DFT results

Formula, Space group, Theory, Result
PtCo3, "Pm-3m, no. 221", DFT (PBEsol), unit cell volume 46.83 Å³; number of formula units Z 1; volume per atom 11.71 Å³
HgLi2SiSe4, "I-4, no. 82", DFT (LDA), unit cell volume 370.4 Å³; number of atoms in the cell 16
cobalt metal, "Fm-3m, no. 225", MEAM (force field), unit cell volume (4 atoms) 44.23 Å³
InAl3AsPSb2, Cm, SCAN0, unit cell volume 416.3 Å³; number of formula units Z 2; volume per atom 26.02 Å³